[DFT (r2SCAN)] Ag2CdF6 [P-1]: cohesive energy per atom = 3.01 eV/atom, calculated density = 6.04 g cm⁻³